Compound; Symmetry; Case; lab value; Method; Remark; Result
ScIr3B4; P63/m; (10-10) surface, ending in Ir over ScIr and, on the other side, ending in Ir over B; -; r2SCAN; -; "γ_avg 2.25 J/m²; mean tensile surface stress averaged over in-plane directions 2.5 N/m"
Rb3LaF7; Cm; -; -; r2SCAN; -; net spin moment 0.09 μ_B/atom
copper gold fluoride (CuAu₂F₈); P2₁/c; (011) face, outermost layer F, subsurface F, Au and F; -; r2SCAN; -; surface energy per unit area 0.19 J/m²
Fm-3m GeTe(111) on P63mc CdSe(10-10); -; -; -; r2SCAN+rVV10; -; "W_sep 0.52 J/m²; smallest cross-interface atomic separation 2.51 Å; interfacial dipole shift -0.21 eV"
Sc₄C₃(110) [I4̄3d]/Cu₂GeS₃(010) [Cc] heterojunction; -; -; -; r2SCAN+rVV10 with HSE06 band edges; -; "valence band step from Cu₂GeS₃ to Sc₄C₃ 0.43 eV; conduction band step from Cu₂GeS₃ to Sc₄C₃ 0.17 eV"
intermetallic SrSn; Cmcm; (010) face, outermost layer Sr, subsurface Sn; -; r2SCAN; -; surface energy per unit area 0.39 J/m²
CoCrO4; Pnma; -; CoCrO4 (phase not stated): Néel temperature = 14 K; r2SCAN+U; -; "critical temperature for antiferromagnetic order 45 K; magnetic transition temperature from mean-field theory (MFT) 70 K; paramagnetic Curie–Weiss temperature -85 K; energy width of the spin-wave spectrum 13 meV; largest spin-wave velocity 5.5 km/s; min. magnon speed 2.9 km/s"
thorium nitride (Th₄N); Pm3̄m; -; -; r2SCAN; -; compression modulus 83 GPa
Ba2CaPd4Sb3; P-4m2; -; -; r2SCAN+rVV10; -; density 7.47 g cm⁻³
crystalline Ti₃Zn/a-Al₂O₃ stack; -; -; -; r2SCAN; a learned potential made the glass; "electrode work function (WF) after interface cleavage 3.949 eV; work of separation with slabs frozen at the interface geometry 3.447 J/m²"
intermetallic Sc₂Mg₅Al; Amm2; -; -; r2SCAN; -; "plasma energy ħω_p 3.53 eV; root mean square (RMS) electron velocity on the Fermi surface 4.15 ×10⁵ m/s; bulk resistivity × electron mean free path 18.4 ×10⁻¹⁶ Ω m²; ħω_p,min 3.40 eV; maximum plasma frequency 3.70 eV; best-axis ρλ 16.3 ×10⁻¹⁶ Ω m²"
KSbBr₄; C2/c; -; -; r2SCAN+rVV10; -; "formation energy relative to the convex hull 47 meV per atom; E_coh 2.69 eV per atom; density 3.55 g cm⁻³; formation energy per atom including spin-orbit coupling -1.076 eV per atom"
Gadox (Gd₂O₂S); -; 600 K; -; r2SCAN; -; "median mean free path Λ of thermal energy carriers 29 nm; median group velocity of heat-carrying phonons 2.6 km/s; τ_median of heat-conducting phonons 11 ps"
delafossite LaCuO2; R-3m; -1.5% biaxial strain in the (11-20) plane; -; r2SCAN; -; me* 0.70 m_e
Ba2AuAg3Pb4; P-4m2; -; -; PET-OMAD-S (machine-learned potential); -; cell volume per atom 27.8 Å³ per atom
intermetallic SrMg₅Cu₂; Immm; -; -; r2SCAN; -; "elastic stiffness C11 53.5 GPa; elastic stiffness C12 32.5 GPa; elastic stiffness C13 33.9 GPa; elastic stiffness C22 76.5 GPa; elastic stiffness C23 25.0 GPa; elastic stiffness C33 61.6 GPa"
intermetallic Ca₃PtAl₃Sn₂; P6̄2m; -; -; PET-MAD-S 1.6 (machine-learned potential); -; heat of formation -0.73 eV per atom
C₁₄H₉BrOS; P2₁; -; -; r2SCAN+rVV10 shifted to the HSE06 gap; -; "refractive index n (λ → ∞) 1.89; ε_inf 3.57; refractive index n (λ = 589 nm) 1.95; zero-frequency electronic birefringence Δn(0) 0.082; 589 nm birefringence 0.092; νd 21"
L12 CrPt₃; Pm3̄m; -; saturation moment per atom = 0.545 μB (Cu3Au type, 0 K, ordered state); PBEsol; -; net spin moment 0.65 μ_B/atom
CuFeAsO₆; C2/c; -; -; r2SCAN+U; -; "average frequency weighted by the Cu partial VDOS 178 cm^-1; average frequency weighted by the Fe partial VDOS 352 cm^-1; average frequency weighted by the As partial VDOS 291 cm^-1; average frequency weighted by the O partial VDOS 482 cm^-1"
copper silicide (Cu₅Si₂); P2₁/m; -; -; r2SCAN; -; cell volume per atom 11.7 Å³ per atom
LiEuP4O12; C2/c; at 600 K; -; r2SCAN; -; "intragrain lattice thermal conductivity along a for a grain size of 100 nm 1.5 W/m-K; b-axis lattice thermal conductivity of a single 100 nm grain 1.5 W/m-K; lattice thermal conductivity κL of an individual 100 nm crystallite along the c axis 1.2 W/m-K"
Ta₃RhGe₂C; Fd3̄m; -; -; r2SCAN; -; "mean specific surface energy of the Wulff polyhedron 1.99 J/m²; flatness of the equilibrium crystal shape 1; elongation ratio of the Wulff shape 1; Wulff shape sphericity Ψ 0.97; formation energy at a particle size of 5 nm -0.337 eV per atom"
strontium aluminum hydride (SrAl₂H₂); P3̄m1; -; -; r2SCAN; -; "spectral position of the reflectivity minimum 510 nm; R at the reflectance dip 42 %"